When Y3Rh2Sb3 in Cmcm is calculated with r²SCAN, the cell volume V (32 atoms) is 731.2 Å³. When SiC in P-6m2 is calculated with GGA-PBE, the cell volume V (Z = 1) is 18.36 Å³ and the volume per atom is 9.180 Å³. We ran GAM on In4AlP4Sb in Imm2 and found that its cell volume V is 539.7 Å³, its number of atoms in the cell is 20 and its volume per atom is 26.98 Å³. When CrPtS4 in P2/m is calculated with rev-vdW-DF2, the cell volume V is 104.9 Å³ and the number of atoms in the cell is 6. We ran PBE+U on VO in Fm-3m and found that its cell volume V is 83.36 Å³ and its number of atoms in the cell is 8. We ran GGA-PBE on HfNbN2 in C2/m and found that its cell volume V is 179.9 Å³ and its number of formula units Z is 4. We ran r²SCAN on LiBa2OsO6 in Fm-3m and found that its cell volume V (Z = 4) is 531.2 Å³. When Y2AlIr3 in R-3m is calculated with r²SCAN, the cell volume V (hexagonal axes, Z = 3) is 321.5 Å³ and the volume per atom is 17.86 Å³. When RuSe2 in P2_1/m is calculated with r²SCAN+rVV10, the cell volume V (6 atoms) is 120.9 Å³. We ran r²SCAN on V10Co in C2/m and found that its cell volume V is 284.0 Å³ and its number of atoms in the cell is 22. When TaMo in P2_1/m is calculated with r²SCAN, the cell volume V (Z = 4) is 133.4 Å³. When Ga5P4Sb in I-4m2 is calculated with GFN1-xTB (tight binding), the cell volume V is 473.8 Å³ and the number of formula units Z is 2.